Simulation summary

According to DFT-r2SCAN, Tl2Mn2SnS6 (C2/m) has an energy above hull of 27 meV/atom, a cohesive energy of 3.54 eV/atom, a states at Fermi level of 0.35 per eV per atom, an unenhanced Sommerfeld coefficient of 8.9 mJ/(mol K²), a density of 5.35 g/cm³ and a formation energy with spin-orbit coupling of -0.642 eV/atom.
When Cu2O (Pn-3m) is measured, the standard entropy is 93.14 J/(mol K). At the DFT-r2SCAN level, Cu$_{2}$O (I4$_{1}$/amd) shows a vibrational entropy (50 K) of 14.4 J/(mol K), a vibrational entropy (100 K) of 37.5 J/(mol K), a vibrational entropy (200 K) of 72.0 J/(mol K), a vibrational entropy (298 K) of 96.3 J/(mol K), a vibrational entropy (600 K) of 144.0 J/(mol K) and a vibrational entropy (1000 K) of 181.2 J/(mol K).
At the PBEsol+DMFT level, MgCo$_{5}$ (P$\bar{6}$2m) (with the lattice vectors of MgRh$_{5}$) (remark: doubtful: a control may not isolate what it is meant to, or may not be quite as described) shows an electronic heat capacity coefficient γ of 223.20 mJ/(mol K²).
At the DFT-r2SCAN level, Mn$_{2}$As$_{3}$ (C2/m) shows an energy above hull of 65 meV/atom, a cohesive energy of 3.31 eV/atom, a states at Fermi level of 0.27 per eV per atom, an unenhanced Sommerfeld coefficient of 3.20 mJ/(mol K²) and a density of 6.03 g/cm³.
At the PBEsol+DMFT level, Mo$_{2}$RuAl (Immm) shows an electronic heat capacity coefficient γ of 4.868 mJ/(mol K²).
According to r²SCAN+U+rVV10, KSrMnBr$_{6}$ (P$\bar{3}$1c) has an energy above hull of 116 meV/atom, a states at Fermi level of 1.13 per eV per atom, an unenhanced Sommerfeld coefficient of 24.03 mJ/(mol K²) and a density of 3.58 g/cm³.
At the PBEsol+DMFT level, TaNbN2 (P31m) shows an electronic heat capacity coefficient γ of 1.344 mJ/(mol K²).
According to DFT-r2SCAN, Ti$_{2}$VMo$_{5}$ (I4/mmm) has an energy above hull of 69 meV/atom, a cohesive energy of 5.35 eV/atom, a states at Fermi level of 1.09 per eV per atom, an unenhanced Sommerfeld coefficient of 20.56 mJ/(mol K²) and a density of 8.52 g/cm³.
According to r²SCAN+rVV10, AuInSe$_{2}$ (P4$_{2}$/m) has an isochoric heat capacity (50 K) of 48.4 J/(mol K), an isochoric heat capacity (100 K) of 74.4 J/(mol K), an isochoric heat capacity (200 K) of 91.6 J/(mol K), an isochoric heat capacity (298 K) of 96.0 J/(mol K), an isochoric heat capacity (600 K) of 98.8 J/(mol K) and an isochoric heat capacity (1000 K) of 99.6 J/(mol K).
According to PBEsol+DMFT, TiTa4Mn5 (P4/mmm) has an electronic heat capacity coefficient γ of 25.89 mJ/(mol K²).
According to PBEsol+DMFT, NbWO4 (I41md) has an electronic heat capacity coefficient γ of 5.730 mJ/(mol K²).
At the DFT-r2SCAN level, CaScNi$_{2}$As$_{2}$ (P6$_{3}$/mmc) shows an energy above hull of 22 meV/atom, a cohesive energy of 4.50 eV/atom, a states at Fermi level of 0.39 per eV per atom, an unenhanced Sommerfeld coefficient of 5.46 mJ/(mol K²) and a density of 5.70 g/cm³.
At the DFT-r2SCAN level, Rh3PdAl4 (P4/mmm) shows an energy above hull of 24 meV/atom, a cohesive energy of 5.43 eV/atom, a states at Fermi level of 0.31 per eV per atom, an unenhanced Sommerfeld coefficient of 5.84 mJ/(mol K²) and a density of 8.05 g/cm³.
At the r²SCAN+rVV10 level, CuAlTe$_{2}$ (Pm) shows a vibrational entropy (50 K) of 36.0 J/(mol K), a vibrational entropy (100 K) of 75.6 J/(mol K), a vibrational entropy (200 K) of 131.6 J/(mol K), a vibrational entropy (298 K) of 168.0 J/(mol K), a vibrational entropy (600 K) of 236.0 J/(mol K) and a vibrational entropy (1000 K) of 286.4 J/(mol K).
According to DFT-r2SCAN, La2Sc3Si4 (Pnma) has an energy above hull of 0.0 meV/atom, a cohesive energy of 5.13 eV/atom, a states at Fermi level of 0.78 per eV per atom, an unenhanced Sommerfeld coefficient of 16.56 mJ/(mol K²) and a density of 4.36 g/cm³.
At the DFT-r2SCAN level, Ag5(PO4)Te (P4/nmm) shows a vibrational entropy (50 K) of 75 J/(mol K), a vibrational entropy (100 K) of 165 J/(mol K), a vibrational entropy (200 K) of 292 J/(mol K), a vibrational entropy (298 K) of 377 J/(mol K), a vibrational entropy (600 K) of 547 J/(mol K) and a vibrational entropy (1000 K) of 681 J/(mol K).